First-principles data

| Formula | Space group | Theory | Plasma frequency [eV] | Rms Fermi velocity [×10⁵ m/s] | Resistivity times mean free path [×10⁻¹⁶ Ω m²] | Lowest plasma frequency [eV] | Highest plasma frequency [eV] | Resistivity times mean free path along best axis [×10⁻¹⁶ Ω m²] |
|---|---|---|---|---|---|---|---|---|
| Sc2TaPt9 | P4/mmm | r2SCAN | 2.89 | 4.01 | 26.4 | 2.60 | 3.02 | 25.0 |